Calculated properties

YIrSi$_{3}$ (I4mm) by r2SCAN -> states at the Fermi level per eV per atom of its element (Y 4d) 0.23, states at the Fermi level per eV per atom of its element (Ir 5d) 0.22, states at the Fermi level per eV per atom of its element (Si 3p) 0.18
Ta$_{4}$WRh (P4/mmm) by r2SCAN -> states at the Fermi level per eV per atom of its element (Ta 5d) 0.53, states at the Fermi level per eV per atom of its element (W 5d) 0.42, states at the Fermi level per eV per atom of its element (Rh 4d) 0.47
Ti$_{3}$Ni$_{2}$Ir (Cmmm) by r2SCAN -> states at the Fermi level per eV per atom of its element (Ti 3d) 0.80, states at the Fermi level per eV per atom of its element (Ni 3d) 0.43, states at the Fermi level per eV per atom of its element (Ir 5d) 0.12
ScTi2Co2 (P4/mbm) by r2SCAN -> states at the Fermi level per eV per atom of its element (Sc 3d) 0.91, states at the Fermi level per eV per atom of its element (Ti 3d) 0.88, states at the Fermi level per eV per atom of its element (Co 3d) 0.50